DFT results

MnRhGe (space group P63/mmc) by r²SCAN+SOC -> Rh orbital magnetic moment (spin quantization axis along c) 0.002 μ_B, m$_L$(Rh) with spins along the a direction 0.005 μ_B
Mn$_8$Co$_2$C (space group Pmmm) by r²SCAN+SOC -> m$_L$(Co) with spins along the a direction 0.048 μ_B, Co orbital moment for magnetization along the b axis 0.049 μ_B
NiPd$_2$Cu (space group P4/mmm) by r²SCAN+SOC -> Ni orbital magnetic moment (spin quantization axis along c) 0.079 μ_B, m$_L$(Ni) with spins along the a direction 0.084 μ_B
V$_2$Pd$_3$Pt (space group Pmm2) by r²SCAN+SOC -> Pt orbital magnetic moment (spin quantization axis along c) 0.013 μ_B
W2CoIr9 (space group P4/mmm) by r²SCAN+SOC -> m$_L$(Co) with spins along the a direction 0.106 μ_B, Co orbital moment for magnetization along the b axis 0.094 μ_B
TiFeP (space group P$\bar{6}$2m) by r²SCAN+SOC -> Ti orbital magnetic moment (spin quantization axis along c) 0.000 μ_B
VWCoIr (space group Pmmm) by r²SCAN+SOC -> Co orbital magnetic moment (spin quantization axis along c) 0.065 μ_B
MgZn2-type ThMn$_2$ by r²SCAN+SOC -> Th orbital magnetic moment (spin quantization axis along c) 0.008 μ_B, orbital magnetic moment of thorium with spins along [120] 0.002 μ_B
MnNiPdPt (space group Pmmm) by r²SCAN+SOC -> m$_L$(Ni) with spins along the a direction 0.041 μ_B
Cs2VBr5 (space group I4mm) by r²SCAN+SOC -> V orbital magnetic moment (spin quantization axis along c) -0.023 μ_B, m$_L$(V) with spins along the a direction -0.033 μ_B
Y$_2$CoRh (space group P4/mmm) by r²SCAN+SOC -> Co orbital magnetic moment (spin quantization axis along c) 0.051 μ_B, m$_L$(Co) with spins along the a direction 0.053 μ_B
ScFe$_4$Zn (space group F$\bar{4}$3m) by r²SCAN+SOC -> m$_L$(Sc) with spins along the a direction -0.004 μ_B, m$_L$(Fe) with spins along the a direction 0.036 μ_B
MoMn$_3$Pd$_{12}$ (space group P4/mmm) by r²SCAN+SOC -> Mo orbital magnetic moment (spin quantization axis along c) -0.006 μ_B, m$_L$(Mo) with spins along the a direction -0.001 μ_B
Sc$_2$MnPd (space group P4/mmm) by r²SCAN+SOC -> Pd orbital magnetic moment (spin quantization axis along c) 0.000 μ_B, m$_L$(Pd) with spins along the a direction 0.007 μ_B
Ti$_4$CrIn$_3$ (space group P4/mmm) by r²SCAN+SOC -> Cr orbital magnetic moment (spin quantization axis along c) -0.004 μ_B, m$_L$(Cr) with spins along the a direction -0.004 μ_B
chalconatronite (Na$_2$Cu(CO$_3$)$_2$·3H$_2$O) by r²SCAN+SOC -> Cu orbital magnetic moment (spin quantization axis along [1 0 −0.54]) 0.027 μ_B, Cu orbital moment for magnetization along the b axis 0.049 μ_B